Calculated properties

TiRe on top of β-Ga2O3(100) / r2SCAN / specific interfacial energy: -2.98 J/m^2
ZrNbCo (Imma) / r2SCAN / heat of formation: -0.08 eV/atom